{"formula": "tetragonal TlBI4", "sg": "I-42m, #121", "xc": "DFT-HSE06", "calculated energy gap [eV]": 3.47}